formula & symmetry & case & method & remark & result \\
\hline
AlLi$_3$ICl$_5$ & R3, rhombohedral & - & r2SCAN+rVV10 & - & density 2.36 g/cm³; energy above competing phases 39 meV/atom; cohesive energy 3.50 eV/atom \\
anti-Ruddlesden-Popper Sr4Sb2O & I4/mmm & - & r2SCAN+rVV10 & without LO-TO splitting & top optical phonon 308 cm⁻¹ \\
PbTl$_2$O$_2$ & Pnma, orthorhombic & - & r2SCAN+rVV10 & - & shear modulus 7 GPa; Young's modulus 18 GPa \\
half-Heusler NiScSb & F$\bar{4}$3m, cubic & - & PET-OMAD-S (machine-learned potential) & - & bulk modulus 108 GPa \\
β-LiAsSe$_2$ & - & gap: own, wavelength: 2000, thickness: 500 & r2SCAN with independent particles and r2SCAN's gap, where absorption reaches 1 per μm & by direct transitions alone, 0.14 eV above the indirect gap & photon energy at which absorption reaches 1 per μm 1.05 eV \\
crystal of GaSb with zinc doping of 10^18.6 per cm³, thermally annealed at 450 °C following 700 °C growth at anion share 1 under hydrogen at 10^−1 bar & - & - & VASP (PBEsol with hybrid band edges) & - & log10 of the holes per cm³ 18.62; acceptor level 0.0107 eV; log10 of the compensating charge per cm³ 16.06; supersaturation -0.891 eV \\
PdSeIBr & P$\bar{1}$, triclinic & - & r2SCAN+rVV10 & - & density 5.90 g/cm³; cohesive energy 2.79 eV/atom \\
NbVN$_2$ & P$\bar{6}$m2, hexagonal & - & revPBE & - & volume 9.9 Å³ per atom \\